First-principles data

crystal; functional; remark; result
Ga0.5625In0.4375As/Al0.75In0.25As heterostructure grown on Al0.75In0.25As(001); HSE06 + spin-orbit coupling; -; "electron barrier from Ga0.5625In0.4375As into Al0.75In0.25As 0.731 eV; hole barrier from Ga0.5625In0.4375As into Al0.75In0.25As 0.455 eV; calculated Eg(In0.4375Ga0.5625As) 0.743 eV; calculated Eg(In0.25Al0.75As) 1.93 eV"
GaP0.625As0.375/GaP heterostructure grown on GaP(001); HSE06 + spin-orbit coupling; -; "electron barrier from GaP0.625As0.375 into GaP 0.015 eV; hole barrier from GaP0.625As0.375 into GaP 0.313 eV; calculated Eg(GaAs0.375P0.625) 1.890 eV; calculated Eg(GaP) 2.218 eV"
Ga0.4375Al0.5625N/Al0.75In0.25N heterostructure grown on GaN(0001); HSE06 + spin-orbit coupling; -; "electron barrier from Ga0.4375Al0.5625N into Al0.75In0.25N -0.553 eV; calculated Eg(Al0.5625Ga0.4375N) 4.22 eV; calculated Eg(In0.25Al0.75N) 3.57 eV"
InP/In0.6875Ga0.3125As0.6875P0.3125 heterostructure grown on InAs(001); HSE06 + spin-orbit coupling; -; "electron barrier from InP into In0.6875Ga0.3125As0.6875P0.3125 -0.318 eV; hole barrier from InP into In0.6875Ga0.3125As0.6875P0.3125 -0.285 eV; calculated Eg(InP) 1.008 eV; calculated Eg(In0.6875Ga0.3125As0.6875P0.3125) 0.405 eV"
GaSb/In0.0625Al0.9375Sb on GaSb(110); HSE06 + spin-orbit coupling; -; "electron barrier from GaSb into In0.0625Al0.9375Sb 0.387 eV; hole barrier from GaSb into In0.0625Al0.9375Sb 0.359 eV; calculated Eg(GaSb) 0.593 eV; calculated Eg(In0.0625Al0.9375Sb) 1.340 eV"
GaN/Ga0.75In0.25N heterostructure grown on GaN(0001); HSE06 + spin-orbit coupling; -; "electron barrier from GaN into Ga0.75In0.25N -0.660 eV; calculated Eg(GaN) 3.223 eV; calculated Eg(In0.25Ga0.75N) 2.295 eV"
Zn0.625Mg0.375Se0.5Te0.5/CdS0.875Se0.125 on InP(001); HSE06 + spin-orbit coupling; -; "electron barrier from Zn0.625Mg0.375Se0.5Te0.5 into CdS0.875Se0.125 -1.13 eV; hole barrier from Zn0.625Mg0.375Se0.5Te0.5 into CdS0.875Se0.125 0.856 eV; calculated Eg(Zn0.625Mg0.375Se0.5Te0.5) 2.24 eV; calculated Eg(CdS0.875Se0.125) 1.97 eV"
GaN/In0.0625Al0.75Ga0.1875N heterostructure grown on GaN(0001); HSE06 + spin-orbit coupling; -; "electron barrier from GaN into In0.0625Al0.75Ga0.1875N 0.703 eV; calculated Eg(GaN) 3.223 eV; calculated Eg(In0.0625Al0.75Ga0.1875N) 4.361 eV"
Al0.625In0.375P/GaAs heterostructure grown on GaAs(001); HSE06 + spin-orbit coupling; -; "electron barrier from Al0.625In0.375P into GaAs -0.037 eV; hole barrier from Al0.625In0.375P into GaAs -0.800 eV; calculated Eg(In0.375Al0.625P) 2.141 eV; calculated Eg(GaAs) 1.304 eV"
GaP0.9375Sb0.0625/AlAs0.125P0.875 on GaAs0.1875P0.8125(001); HSE06 + spin-orbit coupling; -; "electron barrier from GaP0.9375Sb0.0625 into AlAs0.125P0.875 -0.551 eV; hole barrier from GaP0.9375Sb0.0625 into AlAs0.125P0.875 0.728 eV; calculated Eg(GaP0.9375Sb0.0625) 1.973 eV; calculated Eg(AlAs0.125P0.875) 2.150 eV"
In0.25Al0.1875Ga0.5625As/AlSb0.125As0.875 heterostructure grown on InP(001); HSE06 + spin-orbit coupling; -; "electron barrier from In0.25Al0.1875Ga0.5625As into AlSb0.125As0.875 0.386 eV; hole barrier from In0.25Al0.1875Ga0.5625As into AlSb0.125As0.875 0.234 eV; calculated Eg(In0.25Al0.1875Ga0.5625As) 0.917 eV; calculated Eg(AlAs0.875Sb0.125) 1.537 eV"
KNbO3/CaTi0.5Hf0.5O3 heterostructure grown on NdScO3(001); a dielectric-dependent hybrid + spin-orbit coupling; this method failed a lab check: barrier for electrons; electron barrier from KNbO3 into CaTi0.5Hf0.5O3 1.572 eV
In0.0625Ga0.9375As0.125P0.875/In0.375Al0.125Ga0.5As heterostructure grown on GaAs(001); HSE06 + spin-orbit coupling; -; "electron barrier from In0.0625Ga0.9375As0.125P0.875 into In0.375Al0.125Ga0.5As -0.290 eV; hole barrier from In0.0625Ga0.9375As0.125P0.875 into In0.375Al0.125Ga0.5As -0.345 eV; calculated Eg(In0.0625Ga0.9375As0.125P0.875) 1.70 eV; calculated Eg(In0.375Al0.125Ga0.5As) 1.07 eV"
In0.5Al0.0625Ga0.4375As0.625P0.375/ZnSe heterostructure grown on Ge(110); HSE06 + spin-orbit coupling; this method failed a lab check: barrier for electrons; electron barrier from In0.5Al0.0625Ga0.4375As0.625P0.375 into ZnSe 0.130 eV
Ga0.875In0.125N/Ga0.625Al0.375N heterostructure grown on GaN(0001); HSE06 + spin-orbit coupling; -; "electron barrier from Ga0.875In0.125N into Ga0.625Al0.375N 0.761 eV; calculated Eg(In0.125Ga0.875N) 2.746 eV; calculated Eg(Al0.375Ga0.625N) 3.881 eV"
Al0.3125In0.6875P/AlP0.375As0.625 heterostructure grown on GaAs(001); HSE06 + spin-orbit coupling; -; "electron barrier from Al0.3125In0.6875P into AlP0.375As0.625 -0.305 eV; hole barrier from Al0.3125In0.6875P into AlP0.375As0.625 0.103 eV; calculated Eg(In0.6875Al0.3125P) 2.137 eV; calculated Eg(AlAs0.625P0.375) 1.935 eV"
ZnTe0.625S0.375/InP heterostructure grown on InP(110); HSE06 + spin-orbit coupling; this method failed a lab check: barrier for electrons; electron barrier from ZnTe0.625S0.375 into InP -0.524 eV
ZnSe/Si0.03125Ge0.90625Sn0.0625 on Ge(110); HSE06 + spin-orbit coupling; this method failed a lab check: barrier for electrons; electron barrier from ZnSe into Si0.03125Ge0.90625Sn0.0625 -0.133 eV
Ga0.5In0.5As/In0.9375Ga0.0625As0.75P0.25 heterostructure grown on InP(001); HSE06 + spin-orbit coupling; -; "electron barrier from Ga0.5In0.5As into In0.9375Ga0.0625As0.75P0.25 -0.0598 eV; hole barrier from Ga0.5In0.5As into In0.9375Ga0.0625As0.75P0.25 -0.00217 eV; calculated Eg(In0.5Ga0.5As) 0.652 eV; calculated Eg(In0.9375Ga0.0625As0.75P0.25) 0.590 eV"
GaAs/In0.0625Al0.8125Ga0.125As heterostructure grown on GaAs(001); HSE06 + spin-orbit coupling; -; "electron barrier from GaAs into In0.0625Al0.8125Ga0.125As 0.186 eV; hole barrier from GaAs into In0.0625Al0.8125Ga0.125As 0.437 eV; calculated Eg(GaAs) 1.30 eV; calculated Eg(In0.0625Al0.8125Ga0.125As) 1.93 eV"
LaY0.75Al0.25O3/PbHf0.75Zr0.25O3 heterostructure grown on PbHf0.75Zr0.25O3(001); a dielectric-dependent hybrid + spin-orbit coupling; this method failed a lab check: barrier for electrons; electron barrier from LaY0.75Al0.25O3 into PbHf0.75Zr0.25O3 -2.665 eV
Ga0.125In0.875As/GaSb heterostructure grown on AlSb(001); HSE06 + spin-orbit coupling; -; "electron barrier from Ga0.125In0.875As into GaSb 0.818 eV; hole barrier from Ga0.125In0.875As into GaSb -0.472 eV; calculated Eg(In0.875Ga0.125As) 0.119 eV; calculated Eg(GaSb) 0.466 eV"
Ga0.6875Al0.3125N/In0.1875Al0.6875Ga0.125N heterostructure grown on ZnO(0001); HSE06 + spin-orbit coupling; -; "electron barrier from Ga0.6875Al0.3125N into In0.1875Al0.6875Ga0.125N -0.029 eV; calculated Eg(Al0.3125Ga0.6875N) 3.553 eV; calculated Eg(In0.1875Al0.6875Ga0.125N) 3.688 eV"
AlAs0.625Sb0.375/AlAs0.3125Sb0.6875 on AlAs0.4375Sb0.5625(110); HSE06 + spin-orbit coupling; -; "electron barrier from AlAs0.625Sb0.375 into AlAs0.3125Sb0.6875 0.039 eV; hole barrier from AlAs0.625Sb0.375 into AlAs0.3125Sb0.6875 -0.207 eV; calculated Eg(AlAs0.625Sb0.375) 1.534 eV; calculated Eg(AlAs0.3125Sb0.6875) 1.366 eV"
In0.25Al0.75As0.375Sb0.625/Al0.125In0.875As heterostructure grown on InP(001); HSE06 + spin-orbit coupling; -; "electron barrier from In0.25Al0.75As0.375Sb0.625 into Al0.125In0.875As -0.987 eV; calculated Eg(In0.25Al0.75As0.375Sb0.625) 1.270 eV; calculated Eg(In0.875Al0.125As) 0.600 eV"
Cd0.5Zn0.5Se/Hg0.1875Zn0.5625Mg0.25Se heterostructure grown on InP(001); HSE06 + spin-orbit coupling; -; "electron barrier from Cd0.5Zn0.5Se into Hg0.1875Zn0.5625Mg0.25Se 0.044 eV; hole barrier from Cd0.5Zn0.5Se into Hg0.1875Zn0.5625Mg0.25Se 0.012 eV; calculated Eg(Zn0.5Cd0.5Se) 1.751 eV; calculated Eg(Hg0.1875Zn0.5625Mg0.25Se) 1.807 eV"